{"compound": "Cs₂SnSe₃", "space_group": "C2/m", "method": "derived from AMSET without the carriers' screening of phonons (r2SCAN's bands fitted to HSE06's, with spin-orbit coupling), and from the phonons' Boltzmann equation (r2SCAN+rVV10)", "dimensionless figure of merit at 900 K, optimised over electron concentration, with the phonon thermal conductivity scaled from 300 K": 0.521}